- HfAuB₄ (P6/mmm, no. 191): PBEsol volume of the conventional unit cell 60.79 Å³, number of formula units Z 1
- ZnAl₄TcS₈ (R3̄m, no. 166): r2SCAN+rVV10 volume of the conventional unit cell (hexagonal axes, Z = 6) 1493 Å³
- Pb₂ZrTiO₆ (P4mm, no. 99): PBE+U volume of the conventional unit cell 143.2 Å³, number of atoms in the cell 10
- Na3Y3HgO7 (R3): HSE06 volume of the conventional unit cell (hexagonal axes, Z = 3) 564.5 Å³
- ZrVTi₂Ge₂Si₆ (C2, no. 5): r2SCAN volume of the conventional unit cell (Z = 2) 352.7 Å³
- HgZn5 (P-62m): r2SCAN volume of the conventional unit cell (6 atoms) 95.19 Å³, volume per atom 15.87 Å³
- CuIn₂Te₄ (C2/m, no. 12): r2SCAN+rVV10 volume of the conventional unit cell (Z = 2) 415.0 Å³
- Ni₂MnSb (Pm3̄m, no. 221): PBEsol volume of the conventional unit cell 221.0 Å³, number of atoms in the cell 16